DFT results

Crystal  Space group  System  Method  Mean nearest-neighbour distance [Å]  Average of the 12 shortest interatomic distances from the Cu site [Å]
CoCu5  C2/m  on the lattice of CoNi5  DFT-PBEsol  2.441  2.448